Na2O3Ru in C2/c was studied in r2SCAN, where its Na RMS displacement per axis at 0 K equals 0.060 Å, its Ru RMS displacement per axis at 0 K equals 0.031 Å and its O RMS displacement per axis at 0 K equals 0.053 Å. Within r2SCAN+U, double perovskite lanthanum nickel manganite in P2_1/c is found to have a La RMS displacement per axis at 0 K of 0.033 Å, a Ni RMS displacement per axis at 0 K of 0.037 Å, a Mn RMS displacement per axis at 0 K of 0.033 Å and an O RMS displacement per axis at 0 K of 0.057 Å. ZnGeSe2 in P3m1 was studied in r2SCAN+rVV10, where its Zn RMS displacement per axis at 0 K equals 0.049 Å, its Ge RMS displacement per axis at 0 K equals 0.049 Å and its Se RMS displacement per axis at 0 K equals 0.044 Å. Within r2SCAN+U, CoO24P6Ti4 in R-3 is found to have a Co RMS displacement per axis at 0 K of 0.046 Å, a Ti RMS displacement per axis at 0 K of 0.039 Å, a P RMS displacement per axis at 0 K of 0.039 Å and an O RMS displacement per axis at 0 K of 0.060 Å. mullite-type Al2Bi2Ga2O9 was studied in r2SCAN, where its Bi RMS displacement per axis at 0 K equals 0.031 Å, its Ga RMS displacement per axis at 0 K equals 0.036 Å, its Al RMS displacement per axis at 0 K equals 0.042 Å and its O RMS displacement per axis at 0 K equals 0.055 Å. Within r2SCAN, LiB(OH)4 in Pbca is found to have a Li RMS displacement per axis at 0 K of 0.083 Å, a H RMS displacement per axis at 0 K of 0.129 Å, a B RMS displacement per axis at 0 K of 0.057 Å and an O RMS displacement per axis at 0 K of 0.064 Å. BaZn2Sb2 in Pnma was studied in r2SCAN+rVV10, where its Ba RMS displacement per axis at 0 K equals 0.044 Å, its Zn RMS displacement per axis at 0 K equals 0.051 Å and its Sb RMS displacement per axis at 0 K equals 0.040 Å. AlCu in C2/m was studied in r2SCAN, where its Cu RMS displacement per axis at 0 K equals 0.045 Å and its Al RMS displacement per axis at 0 K equals 0.051 Å.